orthorhombic indium sulfide in Cmc2₁; GW (G0W0@r2SCAN); calculated smallest valence-to-conduction band separation at the same k-point 2.53 eV; quasiparticle renormalization factor Z at the VBM 0.76; quasiparticle residue at the bottom of the conduction band 0.80; calculated band gap with SOC 2.41 eV; calculated minimum vertical band gap in the presence of SOC 2.52 eV; vs experiment: In2S3 (β, I41/amd): smallest direct gap = 2.03 eV (300 K, optical), band gap = 2.0 eV (direct)
orthorhombic Cd₂I₃Br in Pmm2; r2SCAN+rVV10; calculated smallest valence-to-conduction band separation at the same k-point 2.42 eV; calculated band gap with SOC 2.19 eV
monoclinic Pu₂CrK₃Te₆ in C2/m; hybrid DFT (HSE06); calculated smallest valence-to-conduction band separation at the same k-point 1.02 eV
monoclinic SnGe₄O₉ in C2; GW (G0W0@r2SCAN); calculated smallest valence-to-conduction band separation at the same k-point 5.83 eV; quasiparticle renormalization factor Z at the VBM 0.80; quasiparticle residue at the bottom of the conduction band 0.82; calculated band gap with SOC 5.68 eV; calculated minimum vertical band gap in the presence of SOC 5.80 eV